{"compound": "orthorhombic TiHf3C4", "space_group": "Pmmm", "method": "PBEsol", "lowest Γ-point phonon frequency excluding acoustic modes (imaginary reported as negative) [cm^-1]": 144.4, "electron-phonon coupling strength λ": 0.203, "average distance an electron travels between collisions at 300 K [nm]": 19.05}
{"compound": "tetragonal Ga2IrRuY", "space_group": "I-4m2", "method": "r2SCAN", "total DOS at the Fermi energy calculated with SOC [per eV per atom]": 0.25}
{"compound": "triclinic C14H18O2", "space_group": "P-1", "method": "r2SCAN+rVV10", "single-crystal elastic constant C11 [GPa]": 17.4, "single-crystal elastic constant C12 [GPa]": 9.5, "single-crystal elastic constant C13 [GPa]": 9.8, "single-crystal elastic constant C22 [GPa]": 21.1, "single-crystal elastic constant C23 [GPa]": 8.9, "single-crystal elastic constant C33 [GPa]": 16.0}
{"compound": "Cd(HF)(AsF6)2", "space_group": "P21/c", "system": "H vacancy", "method": "r2SCAN with HSE06 band edges", "ZPL energy for electron capture by the 0 charge state [eV]": 3.59, "structural relaxation energy after a defect of charge 0 captures an electron [eV]": 2.24, "average phonon energy for electron capture in charge state 0 [meV]": 51, "lower-bound Huang-Rhys factor for capture of an electron by the defect with charge 0": 44.0, "classical barrier for electron capture by multiphonon emission at a center of charge 0 [eV]": 0.20, "photoluminescence peak energy for radiative recombination of a conduction-band electron with the defect in charge state 0 [eV]": 1.35}
{"compound": "monoclinic V2O11Se2", "space_group": "C2/c", "system": "F substitutional on O (F_O), 8f site, fractional coordinates 0.15, 0.12, 0.91", "method": "r2SCAN with HSE06 band edges", "remark": "further charges may be stable", "number of singly occupied orbitals in the +1 charge state": 0.00, "number of singly occupied orbitals in the 0 charge state": 1}
{"compound": "hexagonal In2SrP2", "space_group": "P63/mmc", "method": "r2SCAN + SOC", "remark": "The undoped crystal's own electrons and holes change the coefficient by 10 μV/K or more up to 10¹⁸ per cm³ at 900 K, and the second set's often at heavier doping and lower temperature too. Those values hang on the gap, and on giving electrons and holes the same relaxation time. r2SCAN usually makes a gap too narrow. HSE06 gives these bands a gap of 1.03 eV", "undoped a-axis Seebeck coefficient at 600 K [μV K⁻¹]": -498, "undoped a-axis Seebeck coefficient at 900 K [μV K⁻¹]": -370, "intrinsic Seebeck coefficient along the c axis at 600 K [μV K⁻¹]": 353, "intrinsic Seebeck coefficient along the c axis at 900 K [μV K⁻¹]": 372}
{"compound": "orthorhombic Co5V3Ti4", "space_group": "Amm2", "method": "r2SCAN", "magnetic moment [μB/atom]": 0.00}
{"compound": "monoclinic ZrIn2Se3", "space_group": "P21/m", "system": "As substitutional on Se (As_Se) (3-fold site), site fraction 1/12", "method": "HSE06", "calculated HOMO-LUMO energy gap ΔEHL [eV]": 0.000}
{"compound": "tetragonal K2LiN3H6", "space_group": "P42/m", "system": "p-type carriers", "method": "HSE06 + SOC", "remark": "The holes are so heavy that they may hop rather than move in bands, which the calculation assumes", "S at carrier concentration 1e+18 cm⁻³ and T = 300 K [μV K⁻¹]": 771, "S at carrier concentration 1e+19 cm⁻³ and T = 300 K [μV K⁻¹]": 572, "S at carrier concentration 1e+20 cm⁻³ and T = 300 K [μV K⁻¹]": 374, "S at carrier concentration 1e+21 cm⁻³ and T = 300 K [μV K⁻¹]": 177}
{"compound": "amorphous Sb24Te39Se37", "method": "r2SCAN+rVV10", "remark": "a learned potential made the glass", "harmonic specific heat at 500 K [J/(g K)]": 0.228, "harmonic specific heat at 600 K [J/(g K)]": 0.229}
{"compound": "tetragonal Cu2CaF8", "space_group": "I422", "method": "r2SCAN", "largest linear electro-optic coefficient [pm/V]": 0.84, "largest product of the cubed refractive index and the Pockels coefficient [pm/V]": 3.70, "largest electro-optic n³r normalised to the permittivity along the field [pm/V]": 0.74}
{"compound": "monoclinic Al8AgPd2", "space_group": "C2/m", "method": "r2SCAN", "remark": "metallic, and in good metals electrons carry most of the heat", "B/G": 1.98, "longitudinal elastic wave velocity (vl) [km/s]": 6.09, "transverse wave speed cT [km/s]": 3.34, "vm [km/s]": 3.73, "Debye characteristic temperature [K]": 440, "minimum lattice thermal conductivity [W/(m K)]": 1.1}
{"compound": "NiTeSe", "space_group": "P3m1", "method": "LDA", "volume per atom [A^3/atom]": 18.9}
{"compound": "alpha-Ta3Ge", "system": "dilute Se impurity", "method": "r2SCAN", "remark": "it replaces Ge", "heat of solution ΔH_sol at the solubility limit [eV]": 0.76, "volume change [Å³ per solute atom]": -0.9}
{"compound": "TaIrTe4 (001) [Pmn21]/KF (100) [Fm-3m] interface", "method": "r2SCAN+rVV10 with HSE06 band edges", "remark": "this method failed a lab check: a barrier's change between two metals on one substrate", "Schottky barrier Φn [eV]": 5.03, "Schottky barrier Φp [eV]": 3.37}
{"compound": "monoclinic CaGeTe2", "space_group": "Pm", "method": "r2SCAN+rVV10 shifted to the HSE06 gap", "long-wavelength refractive index": 3.54, "high-frequency dielectric constant": 12.6, "n(589 nm)": 4.26, "optical anisotropy Δn in the long-wavelength limit": 0.613, "birefringence at 589 nm": 0.521, "threshold energy for direct absorption of 1 per micrometer [eV]": 1.39}
{"compound": "orthorhombic Ga3Sr4Ge", "space_group": "Pmm2", "method": "r2SCAN", "single-crystal elastic constant C44 [GPa]": 22.9, "single-crystal elastic constant C55 [GPa]": 23.9, "single-crystal elastic constant C66 [GPa]": 31.8}
{"compound": "C2H4N2O2", "space_group": "P21/c", "system": "at 1.5 GPa", "method": "HSE06+BSE", "electron–hole binding energy of the lowest direct excitonic state [eV]": 1.656, "index of refraction at 589 nm (excitons included)": 1.848}
{"compound": "tetragonal BeCd4Te5", "space_group": "I-4", "method": "r2SCAN+rVV10", "B/G": 2.66, "longitudinal elastic wave velocity (vl) [km/s]": 3.46, "transverse wave speed cT [km/s]": 1.73, "vm [km/s]": 1.94, "Debye characteristic temperature [K]": 183, "minimum lattice thermal conductivity [W/(m K)]": 0.38}
{"compound": "La4SiO8", "space_group": "Pnma", "system": "Al on Si's site, in the growth that favours it most", "method": "r2SCAN with HSE06 band edges", "remark": "further charges may be stable", "formation energy at the VBM for charge state -1 [eV]": 2.20}
{"compound": "orthorhombic Ga2Cu3Pt3", "space_group": "Pmmm", "method": "r2SCAN", "total DOS at the Fermi energy calculated with SOC [per eV per atom]": 0.23}
{"compound": "hexagonal Er5Si3", "space_group": "P63/mcm", "method": "r2SCAN", "crystallographic density Dx [g/cc]": 8.12, "energy above the lowest-energy combination of other phases [meV/atom]": -57, "density of states at the Fermi level [per eV per atom]": 0.47, "measured": "density = 8.267 g/cm³ (X-ray)"}
{"compound": "tetragonal PaCs2SeI5", "space_group": "I4mm", "method": "r2SCAN+rVV10 shifted to the HSE06 gap", "ordinary refractive index at 589 nm": 2.15, "refractive index along the c axis at 589 nm": 2.22}
{"compound": "rhombohedral NdKS2", "space_group": "R-3m", "system": "small hole polaron", "method": "r2SCAN+rVV10", "polaron stabilization energy [eV]": 0.02, "level position above the VBM [eV]": 0.40, "lattice distortion energy [eV]": 0.38}
{"compound": "cubic Al2Ca3F12", "space_group": "Ia-3d", "method": "r2SCAN+rVV10", "K0 [GPa]": 67}
{"compound": "trigonal zinc oxide", "space_group": "P3m1", "system": "p-type carriers", "method": "HSE06 + SOC", "S at carrier concentration 1e+18 cm⁻³ and T = 900 K [μV K⁻¹]": 799, "S at carrier concentration 1e+19 cm⁻³ and T = 900 K [μV K⁻¹]": 601, "S at carrier concentration 1e+20 cm⁻³ and T = 900 K [μV K⁻¹]": 404}
{"compound": "neodymium orthoferrite perovskite(010)", "method": "r2SCAN+U", "specific surface energy [J/m^2]": 1.31}
{"compound": "monoclinic C6H4Cl3N", "space_group": "P21", "method": "r2SCAN+rVV10", "effective mass of electrons [m_0]": 7.40}
{"compound": "monoclinic copper zinc silicon sulfide", "space_group": "Pc", "system": "T/K = 300", "method": "r2SCAN", "percentage ratio of third-order to harmonic forces under classical thermal sampling": 19, "Γ_4ph as a percentage of Γ_total for heat-carrying phonons": 12, "percentage contribution of tunneling to thermal conductivity": 2}
{"compound": "C49 titanium disilicide(101)", "method": "PBEsol", "specific surface energy [J/m^2]": 1.90}
{"compound": "tetragonal VHf2C3(001)", "space_group": "I4/mmm", "system": "13.3 Å slab", "method": "optB88-vdW", "calculated VBM–CBM gap [eV]": 0.00}
{"compound": "Ca4P6N12S", "space_group": "I-43m", "system": "electrons", "method": "r2SCAN + SOC", "S at carrier concentration 1e+18 cm⁻³ and T = 900 K [μV K⁻¹]": -606, "S at carrier concentration 1e+19 cm⁻³ and T = 900 K [μV K⁻¹]": -410, "S at carrier concentration 1e+20 cm⁻³ and T = 900 K [μV K⁻¹]": -231, "S at carrier concentration 1e+21 cm⁻³ and T = 900 K [μV K⁻¹]": -125}